According to r2SCAN, the Hf3MgN (111) surface [Pm-3m] has an electron work function of 4.34 eV. According to vdW-DF3-opt1, the CuAu2 (10-10) surface [P-62m] (13.0 Å film) has an electron work function of 5.21 eV. At the r2SCAN level, the (101) surface of V2O(PO4) [I41/amd] (ending in 3 O over P) shows an electron work function of 6.43 eV. According to r2SCAN, the CrZnTe2 (110) surface [I-42d] has an electron work function of 5.06 eV.